Simulation summary

compound, space group, theory, vibrational entropy (50 K) [J/(mol K)], vibrational entropy (100 K) [J/(mol K)], vibrational entropy (200 K) [J/(mol K)], vibrational entropy (298 K) [J/(mol K)], vibrational entropy (600 K) [J/(mol K)], vibrational entropy (1000 K) [J/(mol K)]
orthorhombic PbReO4Cl, "Pmn2_1, No. 31", DFT (r2SCAN), 42.0, 92.4, 166.6, 218.4, 324.1, 408.8